With DFT-r2SCAN, we obtain for Pd2Pt3In2 [C2/m] an elastic constant (C11) of 249 GPa, an elastic constant (C12) of 173 GPa, an elastic constant (C13) of 139 GPa, an elastic constant (C22) of 221 GPa, an elastic constant (C23) of 143 GPa and an elastic constant (C33) of 228 GPa.

Calculations on C<sub>5</sub>H<sub>5</sub>CuIN<sub>3</sub>O [C2/c] with r2SCAN+rVV10 yield an elastic constant (C46) of 1.9 GPa.

With r2SCAN+rVV10, we obtain for the barium tin sulfide BaSn<sub>2</sub>S<sub>3</sub> [P2<sub>1</sub>/m] an elastic constant (C46) of 2.1 GPa.

Calculations on the rhodium boride Rh<sub>2</sub>B [Pnma] with DFT-r2SCAN yield an elastic constant (C44) of 121 GPa, an elastic constant (C55) of 28.8 GPa and an elastic constant (C66) of 87.1 GPa.

Calculations on intermetallic Ca<sub>2</sub>Ni<sub>5</sub>Ga<sub>4</sub> [Fmmm] with DFT-r2SCAN yield an elastic constant (C11) of 173 GPa, an elastic constant (C12) of 59.7 GPa, an elastic constant (C13) of 93.0 GPa, an elastic constant (C22) of 123 GPa, an elastic constant (C23) of 73.2 GPa and an elastic constant (C33) of 181 GPa.

With DFT-r2SCAN, we obtain for GaNaH<sub>3</sub>BP<sub>2</sub>O<sub>10</sub> [C2/c] an elastic constant (C46) of -6.7 GPa.

With DFT-r2SCAN, we obtain for intermetallic Zr<sub>5</sub>In<sub>4</sub>Ga [P4/mmm] an elastic constant (C11) of 173 GPa, an elastic constant (C12) of 63.5 GPa, an elastic constant (C13) of 72.6 GPa, an elastic constant (C33) of 158 GPa, an elastic constant (C44) of 82.9 GPa and an elastic constant (C66) of 32.6 GPa.

Calculations on intermetallic LaYPtCu [Amm2] with DFT-r2SCAN yield an elastic constant (C11) of 107 GPa, an elastic constant (C12) of 64.7 GPa, an elastic constant (C13) of 71.7 GPa, an elastic constant (C22) of 95.5 GPa, an elastic constant (C23) of 59.9 GPa and an elastic constant (C33) of 111 GPa.

Calculations on trigonal TbH<sub>3</sub> with DFT-r2SCAN yield an elastic constant (C11) of 194 GPa, an elastic constant (C12) of 55.2 GPa, an elastic constant (C13) of 19.2 GPa, an elastic constant (C33) of 178 GPa, an elastic constant (C44) of 39.4 GPa and an elastic constant (C14) of -1.4 GPa.

With DFT-r2SCAN, we obtain for CaCuGa4 [Cmcm] an elastic constant (C44) of 35.2 GPa, an elastic constant (C55) of 52.9 GPa and an elastic constant (C66) of 28.8 GPa.

With DFT-r2SCAN, we obtain for the calcium indium rhodium oxide Ca<sub>2</sub>InRhO<sub>6</sub> [P2<sub>1</sub>/c] an elastic constant (C11) of 225 GPa, an elastic constant (C12) of 125 GPa, an elastic constant (C13) of 107 GPa, an elastic constant (C22) of 264 GPa, an elastic constant (C23) of 109 GPa and an elastic constant (C33) of 252 GPa.

Calculations on SnCl4·2H2O [Pbcn] with r2SCAN+rVV10 yield an elastic constant (C11) of 27.7 GPa, an elastic constant (C12) of 10.0 GPa, an elastic constant (C13) of 13.8 GPa, an elastic constant (C22) of 14.7 GPa, an elastic constant (C23) of 4.6 GPa and an elastic constant (C33) of 37.4 GPa.